formula, symmetry, functional, remark, result
hexagonal BaCoO₃, -, PET-OMat-S (machine-learned potential), -, unit cell volume (10 atoms) 136.2 Å³; volume per atom 13.62 Å³
AuBi2F12, P-1, rev-vdW-DF2, doubtful: a reported test of magnetic order or of stability may not show what is said of it, volume of the conventional unit cell 214.7 Å³; number of formula units Z 1; volume per atom 14.31 Å³
SrAl₂HfO₆, "P4/mmm, tetragonal", SevenNet-l3i5 (machine-learned potential), -, unit cell volume (10 atoms) 102.0 Å³
Pb₂TmSbO₆, "C2/c, monoclinic", r²SCAN, -, volume of the conventional unit cell 565.6 Å³; number of atoms in the cell 40; volume per atom 14.14 Å³
BaMg₂Sb₂O₈, "R3̄, rhombohedral", r2SCAN+D3(BJ)-ATM, -, "unit-cell volume (hexagonal axes, Z = 3) 544.5 Å³"
Ga2Al4As3Sb3, P3m1, r²SCAN, -, unit cell volume 313.5 Å³; number of formula units Z 1
RuPt, "P6̄m2, hexagonal", GGA-PBEsol, -, volume of the unit cell (Z = 1) 28.43 Å³
HgZnSTe, "R3m, rhombohedral", GGA-PBEsol, -, unit cell volume (hexagonal axes) 318.3 Å³; number of formula units Z 3; volume per atom 26.52 Å³
AlGa3Sb2As2, Fmm2, GGA-PBE, -, cell volume V 858.9 Å³; number of formula units Z 4
Ta6Co7, R-3m, GGA-PBEsol, -, unit cell volume (hexagonal axes) 516.1 Å³; number of formula units Z 3
HfSiS, "P4/nmm, tetragonal", PET-MAD-S 1.6+D3(BJ) (machine-learned potential), -, unit cell volume 97.84 Å³; number of atoms in the cell 6
Y3Ge5, Fdd2, r²SCAN, -, unit cell volume (Z = 8) 1376 Å³; volume per atom 21.50 Å³